First-principles data

[r2SCAN + SOC] ordered Al2CSe0.5S0.5 in I-4, holes: Seebeck coefficient at 600 K (doping 1e+18 per cm³) = 723 μV/K, Seebeck coefficient at 600 K (doping 1e+19 per cm³) = 525 μV/K, Seebeck coefficient at 600 K (doping 1e+20 per cm³) = 331 μV/K, Seebeck coefficient at 600 K (doping 1e+21 per cm³) = 160 μV/K
[HSE06 + SOC] ordered Mg0.5Zn0.5Se in Pmn21, conduction electrons: Seebeck coefficient at 600 K (doping 1e+18 per cm³) = -360 μV/K, Seebeck coefficient at 600 K (doping 1e+19 per cm³) = -175 μV/K, Seebeck coefficient at 600 K (doping 1e+20 per cm³) = -53 μV/K
[r2SCAN + SOC] ZnBeS2 in Cm, holes: Seebeck coefficient at 600 K (doping 1e+18 per cm³) = 605 μV/K, Seebeck coefficient at 600 K (doping 1e+19 per cm³) = 408 μV/K, Seebeck coefficient at 600 K (doping 1e+20 per cm³) = 226 μV/K, Seebeck coefficient at 600 K (doping 1e+21 per cm³) = 111 μV/K
[r2SCAN + SOC] Ag2CdGeTe2Se2 in Fmm2, holes (remark: The undoped crystal's own electrons and holes change the coefficient by 10 μV/K or more up to 10¹⁹ per cm³ at 300 K, up to 10²⁰ at 600 K and up to 10²⁰ at 900 K, and the second set's often at heavier doping and lower temperature too. Those values, of which some even have their sign reversed, hang on the gap, and on giving electrons and holes the same relaxation time. r2SCAN usually makes a gap too narrow. HSE06 gives these bands a gap of 0.41 eV): Seebeck coefficient at 600 K (doping 1e+18 per cm³) = -24 μV/K, Seebeck coefficient at 600 K (doping 1e+19 per cm³) = 91 μV/K, Seebeck coefficient at 600 K (doping 1e+20 per cm³) = 227 μV/K, Seebeck coefficient at 600 K (doping 1e+21 per cm³) = 90 μV/K